Calculated properties

With PBEsol+DMFT at 600 K, we obtain for Mo2N in I41/amd a magnetic ions' share of the states at the poorer edge of the gap by DMFT, taken as 0 if there is no gap or a wide band sets it of 0.00 %. Calculations on SrCo₂GeO₆ in Cmcm with r2SCAN+U yield an energy of formation of -1.93 eV/atom. Calculations on OsC₄O₄Cl₂ in C2/c with r2SCAN+rVV10 yield a bulk over shear modulus of 1.70, a longitudinal sound speed of 2.57 km/s, a transverse sound speed of 1.47 km/s, a mean sound speed of 1.64 km/s, a Debye temperature of 189 K and a minimum lattice thermal conductivity of 0.46 W/(m K). With HSE06, we obtain for zinc-blende InP in F-43m a lattice thermal conductivity along a at 300 K by the Boltzmann equation in HSE06 of 81.54 W/(m K), a lattice thermal conductivity along b at 300 K by the Boltzmann equation in HSE06 of 81.54 W/(m K), a lattice thermal conductivity along c at 300 K by the Boltzmann equation in HSE06 of 81.54 W/(m K), a free path beyond which half of the heat is carried at 300 K by the Boltzmann equation in HSE06 of 798.3 nm, a mean lattice thermal conductivity with one isotope of each element at 300 K by the Boltzmann equation in HSE06 of 82.32 W/(m K) and a share of the heat-carrying phonons' scattering that is by four-phonon collisions at 300 K by the Boltzmann equation in HSE06 of 30.9 %. Measurements on InP (F-43m) find a thermal conductivity of 0.68 W/(cm K) (300 K, n-type) and a thermal conductivity of 70 W/(m K) (cubic). Calculations on interstitial O in CsTa₃O₆(SeO₃)₂ in P3̄m1 (at the defect's most favorable μ limit) with r2SCAN with HSE06 band edges (remark: further charges may be stable) yield a formation energy with Fermi level at valence band top (charge +2) of -0.49 eV, a formation energy with Fermi level at valence band top (charge +1) of 1.02 eV, a formation energy with Fermi level at valence band top (charge 0) of 2.58 eV and a formation energy with Fermi level at valence band top (charge -1) of 5.02 eV. Calculations on brannerite-type MgV2O6 in C2/m (at 600 K) with r2SCAN+rVV10 yield a lattice thermal conductivity of 4.2 W/(m K), an isotopically pure lattice thermal conductivity of 4.2 W/(m K), a lattice thermal conductivity in 100 nm grains of 3.8 W/(m K), a lattice thermal diffusivity of 1.4 mm²/s, an isochoric heat capacity of 3.01 MJ/(m³ K) and a heat capacity weighted anharmonic linewidth percent of frequency of 4.3. Calculations on N at the Te position in ZnIn₂Te₃Se in P1 (position 1a, x/a = 0.39, y/b = 0.36, z/c = 0.73) with DD-RSH-CAM (remark: further charges may be stable) yield a transition level above valence band (0/-1) of 0.70 eV and a transition level below conduction band (0/-1) of 1.20 eV. With r2SCAN, we obtain for TaPd₅Al₄ in P4/mmm a resistivity times mean free path along worst axis of 13.3 ×10⁻¹⁶ Ω m².